Computed values

[r2SCAN] rubidium thallium chromium oxide RbTlCr₂O₈ in P-3: energy above the convex hull = 1 meV atom⁻¹, atomisation energy per atom = 4.40 eV per atom, ρ = 4.39 g/cc, ΔEf with SOC = -1.679 eV per atom
[PBEsol] Ta3Mo2 in R-3m: mean atomic volume = 16.6 Å³/atom
[r2SCAN+U] MgFeV(P₂O₇)₂ in P1 (remark: Some of its fitted couplings may be false, so none of these values can be relied on): TN = 8.7 K, magnetic ordering temperature in the mean-field approximation = 14 K, paramagnetic Curie temperature θp = -11 K, magnon bandwidth = 3.3 meV, spin-wave velocity vsw (maximum) = 1.1 km/s, lowest magnon propagation speed = 0.25 km/s
[rVV10] ScSbSeTe₂ in C2/m: lowest zone-center optical phonon frequency (negative if imaginary) = 39.23 cm⁻¹
[r2SCAN] LaCoPdAs2 in P4/nmm: electric field gradient (EFG) Vzz at lanthanum nuclei = -1.21 ×10²¹ V/m², lanthanum electric field gradient (EFG) asymmetry parameter = 0.00, La NQCC (absolute value) = 6.03 MHz, highest La NQR frequency = 1.29 MHz, electric field gradient (EFG) Vzz at cobalt nuclei = -4.39 ×10²¹ V/m², cobalt electric field gradient (EFG) asymmetry parameter = 0.00
[the study of a defect in HSE06 (with r2SCAN's lattice and size correction)] silver aluminum sulfide AgAl₅S₈ in F-43m, hydrogen interstitial defect (Hᵢ): donor ionisation energy EC − ED calculated with HSE06 = 0.99 eV, EA − E_VBM of the defect (HSE06) = 1.38 eV, HSE06 trap depth of the deepest defect level, relative to the nearest band edge = 0.99 eV, formation energy of interstitial H⁺ at the valence band maximum (HSE06, relative to H₂ gas) = 0.74 eV
[r2SCAN+U] manganese tungsten oxide Mn₂WO₅ in C2/c: CBM effective mass = 1.70 mₑ
[HSE06+BSE] strontium aluminum oxide SrAl₂O₄ in C2: ground-state direct-exciton binding energy = 0.885 eV, 589 nm refractive index with excitonic contributions included = 1.701; vs measured: SrAl2O4 (P21): refractive index 1.663 (at 589 nm, greatest principal value)
[r2SCAN + SOC] strontium bismuth fluoride SrBiF₅ in C2/c, holes: maximum PF/τ at 300 K = 7.6 ×10¹⁰ W/(m K² s), maximum PF/τ at 600 K = 13 ×10¹⁰ W/(m K² s), maximum PF/τ at 900 K = 17 ×10¹⁰ W/(m K² s)
[r2SCAN] strontium lead fluoride Sr₂PbF₆ in Immm: distance between the nearest strontium and fluorine atoms = 2.51 angstrom, distance between the nearest lead and fluorine atoms = 2.55 angstrom
[HSE06] lithium gold bromide LiAuBr₂ in R-3m: E_f = -0.96 eV per atom
[PBEsol] Al-Cu compound AlCu in P6/mmm, uniaxially strained by -1.2% along [1-100]: lowest zone-center optical phonon frequency (negative if imaginary) = 68.61 cm⁻¹
[r2SCAN] Hf-Rh-Ir-In compound HfRhIrIn in I-4m2: number of electrons in occupied 5s states per In atom = 1.1, In 5s-band center vs. EF (occupied states) = -7.04 eV, number of electrons in occupied 5p states per In atom = 2.3, In 5p-band center vs. EF (occupied states) = -3.95 eV
[r2SCAN] gold zinc silicide Au₈Zn₂Si in Immm: electric field gradient (EFG) Vzz at zinc nuclei = -4.19 ×10²¹ V/m², zinc electric field gradient (EFG) asymmetry parameter = 0.19, Zn NQCC (absolute value) = 12.3 MHz, highest Zn NQR frequency = 3.68 MHz, electric field gradient (EFG) Vzz at silicon nuclei = 3.61 ×10²¹ V/m²
[r2SCAN + SOC] Zn₂Sn₂AsP₃ in C2 (remark: The undoped crystal's own electrons and holes change the coefficient by 10 μV/K or more up to 10¹⁸ per cm³ at 900 K, and the second set's often at heavier doping and lower temperature too. Those values hang on the gap, and on giving electrons and holes the same relaxation time. r2SCAN usually makes a gap too narrow. HSE06 gives these bands a gap of 1.37 eV): electrical conductivity per relaxation time σ/τ of the undoped material at 600 K = 0.00028 ×10¹⁸ per Ω m s, electrical conductivity per relaxation time σ/τ of the undoped material at 900 K = 0.013 ×10¹⁸ per Ω m s
[r2SCAN+rVV10] C6H16N2O10Te2V2 in P-1: band-gap shift per unit pressure = -40.9 meV/GPa, calculated band gap volume deformation potential = 1.08 eV, calculated rate of change of the minimum vertical gap with the natural logarithm of volume = 0.95 eV, modulus of hydrostatic compression = 26.3 GPa
[r2SCAN + SOC] NaLi3Si6 in Pnma (remark: The undoped crystal's own electrons and holes change the coefficient by 10 μV/K or more up to 10¹⁸ per cm³ at 300 K, up to 10¹⁹ at 600 K and up to 10²⁰ at 900 K, and the second set's often at heavier doping and lower temperature too. Those values hang on the gap, and on giving electrons and holes the same relaxation time. r2SCAN usually makes a gap too narrow. HSE06 gives these bands a gap of 0.47 eV): intrinsic Seebeck coefficient at 300 K = 88 uV/K
[r2SCAN with HSE06 band edges] SrCaNF in R3m, N vacancy, in the growth that favours it most (remark: further charges may be stable): formation energy for EF in the middle of the band gap = 0.80 eV
[r2SCAN] Rh2PtGa2 in P-3m1: L* = 78, CIELAB a* = -1, CIELAB yellow-blue coordinate b* = 2, CIELAB chroma C* = 3
[r2SCAN] Ga3Bi in P63/mmc: electric field gradient (EFG) Vzz at gallium nuclei = -5.84 ×10²¹ V/m², gallium electric field gradient (EFG) asymmetry parameter = 0.38, Ga NQCC (absolute value) = 24.2 MHz, highest Ga NQR frequency = 12.4 MHz, electric field gradient (EFG) Vzz at bismuth nuclei = -6.13 ×10²¹ V/m², bismuth electric field gradient (EFG) asymmetry parameter = 0.00
[r2SCAN] Y-Sc compound Y₂Sc in I4/mmm: E_f = 0.07 eV per atom
[r2SCAN+rVV10] Fr₂CaI₂Cl₂ in I4/mmm: distance between the nearest calcium and chlorine atoms = 2.74 angstrom, distance between the nearest calcium and iodine atoms = 3.12 angstrom, distance between the nearest francium and chlorine atoms = 3.73 angstrom
[r2SCAN+rVV10] BaHgSnSe4 in Ama2: mean Bader charge on barium atoms = 1.50 e, mean Bader charge on mercury atoms = 0.44 e, mean Bader charge on tin atoms = 1.29 e, mean Bader charge on selenium atoms = -0.81 e
[r2SCAN] magnesium indium silicide Mg₅In₂Si₂ in Cmce: average volume of magnesium atoms by Bader partitioning = 7.4 Å^3, average volume of indium atoms by Bader partitioning = 40.9 Å^3, average volume of silicon atoms by Bader partitioning = 35.8 Å^3